GdTaN₂ in P6₃/mmc, #194 | r2SCAN (remark: the magnetic order is undecided) | magnetic moment 7.0 μB per formula unit